Calculated properties

| Formula | Space group | Method | Maximum n-type thermoelectric figure of merit at 300 K using the computed κL |
|---|---|---|---|
| Co3Ge3RhSn3Te6 | R-3 | derived from AMSET without the carriers' screening of phonons (r²SCAN's bands fitted to HSE06's, with spin-orbit coupling), and from the phonons' Boltzmann equation (r²SCAN) | 0.23 |